At the r2SCAN level, La₂Pt₄AuSi₃ (P-4m2, tetragonal) shows a reflectance at a wavelength of 450 nm of 47 %, a reflectance at a wavelength of 550 nm of 43 %, a reflectance at a wavelength of 633 nm of 51 % and a reflectance at a wavelength of 650 nm of 53 %.

At the r²SCAN+rVV10 level, cubic InP(100)/orthorhombic LaAsTe(101) shows a work of separation of 0.605 J/m², a shortest interfacial contact distance of 2.88 Å and an interfacial dipole shift of 0.634 eV.